First-principles data

LaSe2 (P4/nmm) / r2SCAN+rVV10 / total spin moment 0.00 μB/formula unit
PrAg2In (Fm-3m) / r²SCAN (remark: 4f moments left out) / total spin moment 0.00 μB/formula unit